At the r²SCAN level, triclinic CuNb3O8 (P-1) (temperature: 300) shows a κL along c at room temperature (r2SCAN-BTE) of 2.78 W/(m·K). According to r²SCAN, monoclinic Mg2GeSiN4 (Pc) (temperature: 300) has a κL along c at room temperature (r2SCAN-BTE) of 57.25 W/(m·K) and an increase in κL from natural abundance to isotopically pure at room temperature in r2SCAN of 7.1 %.